{"formula": "GaInCu2Te2Se2", "sg": "C2, monoclinic", "case": "Si_Ga defect, at the chemical potential limit most favorable to the defect", "xc": "r2SCAN+rVV10 with HSE06 band edges", "ΔH_f (E_F = E_VBM + E_g/2) [eV]": 0.63}
{"formula": "Rb3ReO4", "sg": "Imm2", "case": "+2.4% uniaxial strain along [001]", "xc": "r2SCAN0", "theoretical energy band gap [eV]": 4.05}